Calculated properties

Calculations on RbMg$_2$Cd$_2$Sb$_3$ (rubidium magnesium cadmium antimonide) [Pmmm] with r2SCAN+rVV10 yield an absolute value of eQV_zz/h at the magnesium nucleus of 5.05 MHz, a Mg NQR frequency ν$_{NQR}$ (highest line) of 1.37 MHz, a V$_{zz}$(Cd) of -10.3 ×10²¹ V/m² and an electric field gradient asymmetry η at the cadmium nucleus of 0.30.
With r2SCAN+rVV10, we obtain for Cs$_2$Ag$_2$PbBr$_6$ (cesium silver lead bromide) [C2/m] a V$_{zz}$(Cs) of -1.24 ×10²¹ V/m², an electric field gradient asymmetry η at the cesium nucleus of 0.03, an absolute value of eQV_zz/h at the cesium nucleus of 0.103 MHz, a Cs NQR frequency ν$_{NQR}$ (highest line) of 0.022 MHz, a V$_{zz}$(Ag) of 11.8 ×10²¹ V/m² and an electric field gradient asymmetry η at the silver nucleus of 0.50.
With r2SCAN+rVV10, we obtain for CsGdMgS$_3$ (cesium gadolinium magnesium sulfide) [Cmcm] a distance to the convex hull of 42 meV/atom, an atomisation energy per atom of 4.64 eV atom⁻¹ and a density ρ of 4.00 g cm⁻³.
With r2SCAN meta-GGA, we obtain for SrHOBr [P6$_3$mc] a lowest zone-centre optic mode frequency (negative when imaginary) of 38.44 cm-1, a mean high-frequency relative permittivity of 2.860, a n$_{avg}$ (long-wavelength limit, mean over directions) of 1.691 and a birefringence Δn (n$_e$ − n$_o$) of -0.005.
With MACE-MPA-0 (machine-learned potential), we obtain for CuSn2Sb3 [Cm] a compression modulus of 43 GPa.
With GGA-PBEsol, we obtain for intermetallic Fe$_7$Al [I4/mmm] (+3.6% (001) biaxial strain, out-of-plane dimension fixed) a magnetization M of 2.01 Bohr magnetons per atom.
Calculations on bcc molybdenum with r2SCAN meta-GGA yield an e-ph coupling constant of 0.420 and an electronic MFP λ$_e$ (T = 300 K) of 13.23 nm. As measured, it has an electron–phonon coupling constant of 0.41 (bcc).
With PET-MAD-S 1.6 (machine-learned potential), we obtain for Cd$_2$GeSiAs$_4$ [I$\bar{4}$] a lowest zone-centre optic mode frequency (negative when imaginary) of 52.51 cm-1, a mean κ$_{lat}$ (T = 300 K) of 7.680 W/(m K), a κ$_L$ (⊥ c, 300 K) of 7.808 W/(m K), a κ$_{ph}$ ∥ c at room temperature of 7.426 W/(m K) and a mean phonon thermal conductivity κ$_{ph}$ at room temperature, excluding phonon-isotope scattering of 7.803 W/(m K).